Computed values

yttrium niobate (I4₁/amd, tetragonal), calculated at 300 K | DFT-r2SCAN | cubic forces at classical thermal displacements percent of harmonic: 14 | four phonon percent of heat carrying phonons scattering: 12 | tunnelling percent of conductivity: 16
Ga₂AlCrS₆ (C2/c, monoclinic), calculated at 300 K | DFT-r2SCAN | cubic forces at classical thermal displacements percent of harmonic: 17 | four phonon percent of heat carrying phonons scattering: 10 | tunnelling percent of conductivity: 5
YCoF₅ (C2/c, monoclinic), calculated at 300 K | r²SCAN+U | cubic forces at classical thermal displacements percent of harmonic: 21 | four phonon percent of heat carrying phonons scattering: 27 | tunnelling percent of conductivity: 25
double perovskite LiBa₂ReO₆, calculated at 300 K | DFT-r2SCAN | cubic forces at classical thermal displacements percent of harmonic: 17 | four phonon percent of heat carrying phonons scattering: 14 | tunnelling percent of conductivity: 13
BaCaAg₂As₂ (P3̄m1, trigonal), calculated at 300 K | r²SCAN+rVV10 | cubic forces at classical thermal displacements percent of harmonic: 22 | four phonon percent of heat carrying phonons scattering: 15 | tunnelling percent of conductivity: 7
RuPSe (P21/c), at 600 K | DFT-r2SCAN | cubic forces at classical thermal displacements percent of harmonic: 16 | four phonon percent of heat carrying phonons scattering: 4 | tunnelling percent of conductivity: 1
KPtIO₆ (P312, trigonal), calculated at 300 K | DFT-r2SCAN | cubic forces at classical thermal displacements percent of harmonic: 13 | four phonon percent of heat carrying phonons scattering: 10 | tunnelling percent of conductivity: 1
K₂PdSe₂ (Immm, orthorhombic), calculated at 300 K | r²SCAN+rVV10 | cubic forces at classical thermal displacements percent of harmonic: 22 | four phonon percent of heat carrying phonons scattering: 11 | tunnelling percent of conductivity: 3
cobalt metaphosphate (C2/c, monoclinic), calculated at 600 K | r²SCAN+U | cubic forces at classical thermal displacements percent of harmonic: 19
Cu₆TiMoSe₈ (P4̄2m, tetragonal), calculated at 600 K | DFT-r2SCAN | cubic forces at classical thermal displacements percent of harmonic: 28 | four phonon percent of heat carrying phonons scattering: 16 | tunnelling percent of conductivity: 5
CdSiAsP (Cc, monoclinic), calculated at 600 K | DFT-r2SCAN | cubic forces at classical thermal displacements percent of harmonic: 24 | four phonon percent of heat carrying phonons scattering: 18 | tunnelling percent of conductivity: 2
CrGeVO6 (P42nm), at 300 K | r²SCAN+U | cubic forces at classical thermal displacements percent of harmonic: 13 | four phonon percent of heat carrying phonons scattering: 6 | tunnelling percent of conductivity: 8
CmHBr₂ (P6₃/mmc, hexagonal), calculated at 300 K | r²SCAN+rVV10 | cubic forces at classical thermal displacements percent of harmonic: 17 | four phonon percent of heat carrying phonons scattering: 6 | tunnelling percent of conductivity: 0.00
MgFeCrO₄ (P4₁22, tetragonal), calculated at 300 K | r²SCAN+U | cubic forces at classical thermal displacements percent of harmonic: 15 | four phonon percent of heat carrying phonons scattering: 3 | tunnelling percent of conductivity: 2
DyBi₂O₄Br (P4/mmm, tetragonal), calculated at 600 K | DFT-r2SCAN | cubic forces at classical thermal displacements percent of harmonic: 21 | four phonon percent of heat carrying phonons scattering: 16 | tunnelling percent of conductivity: 10
CoVO₃ (P1̄, triclinic), calculated at 600 K | r²SCAN+U | cubic forces at classical thermal displacements percent of harmonic: 22 | four phonon percent of heat carrying phonons scattering: 12 | tunnelling percent of conductivity: 14
Hf2FePtSb2 (I-42d), at 300 K | DFT-r2SCAN | cubic forces at classical thermal displacements percent of harmonic: 12 | four phonon percent of heat carrying phonons scattering: 3 | tunnelling percent of conductivity: 2
gallium arsenide, calculated at 600 K | DFT-r2SCAN | cubic forces at classical thermal displacements percent of harmonic: 23 | four phonon percent of heat carrying phonons scattering: 18 | tunnelling percent of conductivity: 1
rutile tin dioxide, calculated at 600 K | DFT-r2SCAN | cubic forces at classical thermal displacements percent of harmonic: 18 | four phonon percent of heat carrying phonons scattering: 8 | tunnelling percent of conductivity: 1
Ba₂NiIrO₆ (Fm3̄m, cubic), calculated at 600 K | r²SCAN+U | cubic forces at classical thermal displacements percent of harmonic: 23 | four phonon percent of heat carrying phonons scattering: 11 | tunnelling percent of conductivity: 9
Cs₄Mn₂PdF₁₂ (I4₁/amd, tetragonal), calculated at 300 K | r²SCAN+U | cubic forces at classical thermal displacements percent of harmonic: 23 | four phonon percent of heat carrying phonons scattering: 15 | tunnelling percent of conductivity: 34
SrMg₂V₂O₈ (I4₁cd, tetragonal), calculated at 600 K | DFT-r2SCAN | cubic forces at classical thermal displacements percent of harmonic: 20 | four phonon percent of heat carrying phonons scattering: 17 | tunnelling percent of conductivity: 66
Cu₂CdSiSe₃S (Cm, monoclinic), calculated at 300 K | DFT-r2SCAN | cubic forces at classical thermal displacements percent of harmonic: 21 | four phonon percent of heat carrying phonons scattering: 15 | tunnelling percent of conductivity: 3
Gd₃BiO₇ (P1̄, triclinic), calculated at 600 K | DFT-r2SCAN | cubic forces at classical thermal displacements percent of harmonic: 21 | four phonon percent of heat carrying phonons scattering: 18 | tunnelling percent of conductivity: 34